Computed values

Nd2AuZnSi2 (P-6m2) was studied in SevenNet-0 (machine-learned potential), where its bulk modulus equals 83 GPa.
Within DFT (r2SCAN), Y3Al4 (Immm) is found to have an elastic constant (C44) of 63.8 GPa, an elastic constant (C55) of 54.0 GPa and an elastic constant (C66) of 78.5 GPa.
Within r2SCAN+rVV10, C16H12O2S (P-1) is found to have a field gradient Vzz (S) of -1.15 ×10²¹ V/m², a field gradient's asymmetry (S) of 0.19, a quadrupole coupling size (S) of 1.93 MHz and a highest NQR line (S) of 0.969 MHz.
Within r2SCAN+rVV10, C7H5N3OS (P21/c) is found to have a distance to the next valence band of 0.00 eV.